At the HSE06 + spin-orbit coupling level, p-type carriers in LiH4IO6·H2O (P-1) shows a S (900 K, doping 1e+18 cm⁻³) of 798 uV/K, a S (900 K, doping 1e+19 cm⁻³) of 600 uV/K, a S (900 K, doping 1e+20 cm⁻³) of 402 uV/K and a S (900 K, doping 1e+21 cm⁻³) of 206 uV/K.

According to r2SCAN+rVV10, P63/mmc Pr(0001) on Fm-3m Rb2PtCl6(110) has a shortest nearest-neighbor distance across the interface of 2.84 Å and an interface dipole (ID) of -2.00 eV.

According to DFT-r2SCAN, BiSbIn2O6 (R3) (remark: doubtful) has a mixing enthalpy with respect to R3c BiInO3 and R3c SbInO3 of 14.89 meV/atom.

According to DFT-HSE06, RbInSnCl4 (I4mm) has a calculated band gap Eg of 2.06 eV.

At the DFT-r2SCAN level, Ca2ZnGe2O7 (P-421m) shows a bulk modulus K of 88 GPa.

According to r2SCAN+rVV10, EuICl (Pnma) has a magnitude of the spin contribution to the europium magnetic moment in the presence of SOC of 6.87 Bohr magnetons and a net spin magnetic moment including spin–orbit interaction of 6.98 μB per formula unit.

According to DFT-PBEsol, Ag2LaInSi (I4mm) has a minimum optical phonon frequency ω_min at the Γ point (imaginary modes negative) of 62.84 cm-1, a phonon-limited basal-plane resistivity at 300 K of 20.80 μΩ cm, a phonon resistivity ρph parallel to c at T = 300 K of 13.78 μΩ cm, a total EPC strength λ of 0.333 and an electronic mean free path at T = 300 K of 9.956 nm.

At the DFT-r2SCAN level, Y2Zn2Al3 (Cmcm) shows a per-atom electron population of the occupied Y(4d) states of 2.3, a barycentre of the filled part of the Y 4d band referenced to the Fermi energy of -1.87 eV, a per-atom electron population of the occupied Zn(3d) states of 9.9, a barycentre of the filled part of the Zn 3d band referenced to the Fermi energy of -7.58 eV, a per-atom electron population of the occupied Al(3p) states of 2.7 and a barycentre of the filled part of the Al 3p band referenced to the Fermi energy of -2.38 eV.

According to DFT-r2SCAN, TbAuGe (P63mc) has an ε2^inter(0.5 eV) of 14, an ε2^inter(0.75 eV) of 12, an ε2^inter(1 eV) of 11, an ε2^inter(1.25 eV) of 13, an ε2^inter(1.5 eV) of 18 and an ε2^inter(2 eV) of 43.

According to DFT-r2SCAN, Th2ZrB6C3 (P6/mmm) has a volume of 11.4 A^3/atom.

According to DFT-r2SCAN, Zr2NiPt (Amm2) has an ε2^inter(0.5 eV) of 69, an ε2^inter(0.75 eV) of 57, an ε2^inter(1 eV) of 43, an ε2^inter(1.25 eV) of 33, an ε2^inter(1.5 eV) of 26 and an ε2^inter(2 eV) of 19.

According to DFT-r2SCAN, Lu3Y13O24 (P1) has a me* at 8° from the ab-plane normal of 0.54 m₀, an effective electron mass at 14° to the [110] direction of 0.55 m₀ and an effective electron mass at 12° to the [1−10] direction of 0.56 m₀.

According to DFT-r2SCAN, ThPaN3 (Pnma) has a closest Pa–N contact distance of 2.24 Å and a closest Th–N contact distance of 2.36 Å.

At the r2SCAN + spin-orbit coupling level, holes in In4AsP3 (Amm2) (remark: The undoped crystal's own electrons and holes change the coefficient by 10 μV/K or more up to 10¹⁸ per cm³ at 900 K, and the second set's often at heavier doping and lower temperature too. Those values hang on the gap, and on giving electrons and holes the same relaxation time. r2SCAN usually makes a gap too narrow. HSE06 gives these bands a gap of 1.06 eV) shows a max. power factor/τ (Seebeck magnitude ≥ 100 μV/K, T = 300 K) of 9.2 ×10¹⁰ W/(m K² s).

At the DFT-r2SCAN level, the (100) surface of Sm (Fm-3m) (terminated by Sm over Sm) shows a surface formation energy of 0.92 J/m2.

At the DFT-r2SCAN level, purple plague (AuAl2) (Fm-3m) shows a minimum optical phonon frequency ω_min at the Γ point (imaginary modes negative) of 230.3 cm-1.